* Zn2Ba2P3 (space group C2/m): r2SCAN+rVV10 hole mass along the b-axis 0.27 m_0, mh* (7° from c*) 0.60 m_0, effective hole mass along a direction 7° from the a axis 20 m_0
* Cs2SiH4F2 (space group C2/m): DFT (r2SCAN) hole mass along the b-axis 1.2 m_0, mh* (13° from c*) 1.6 m_0, effective hole mass along a direction 13° from the a axis 6.4 m_0
* AgBa2F6 (space group Cmce): DFT (r2SCAN) effective mass of holes in the c direction 2.5 m_0, hole mass along the b-axis 2.7 m_0
* CdSiTeO6 (space group P-31c): DFT (r2SCAN) effective mass of holes in the a–b plane 4.7 m_0, effective mass of holes in the c direction 3.1 m_0
* C16H20Cl2N4O4 (space group C2): r2SCAN+rVV10 mh* at 12° from [101] 3.6 m_0, mh* at 6° from [10−1] 8.9 m_0, hole mass along the b-axis 11 m_0
* InSb3Te6 (space group P2_1/m): r2SCAN+rVV10 hole mass along the b-axis 0.47 m_0, mh* at 4° from [10−1] 1.2 m_0, mh* at 3° from [101] 1.7 m_0
* BeCaSbH (space group P3m1): DFT (r2SCAN) effective mass of holes in the a–b plane 0.30 m_0, effective mass of holes in the c direction 1.2 m_0
* Tm2O2Se (space group P-3m1): DFT (r2SCAN) effective mass of holes in the a–b plane 0.51 m_0, effective mass of holes in the c direction 5.0 m_0
* Ba2MgNpS5 (space group Cmc21): r2SCAN+rVV10 hole eff. mass (a direction) 2.9 m_0, hole mass along the b-axis 12 m_0, effective mass of holes in the c direction 37 m_0
* ScCaIO6 (space group P-31c): DFT (r2SCAN) effective mass of holes in the a–b plane 5.4 m_0, effective mass of holes in the c direction 15 m_0
* C11H12FIN4O3 (space group P1): r2SCAN+rVV10 effective mass of holes at 17° to the b-axis 1.7 m_0, valence-band hole effective mass at an angle of 23° to the reciprocal axis a* 2.8 m_0, mh* (5° from c*) 19 m_0
* Tl2NaF3 (space group Immm): r2SCAN+rVV10 hole eff. mass (a direction) 0.34 m_0, hole mass along the b-axis 0.49 m_0, effective mass of holes in the c direction 25 m_0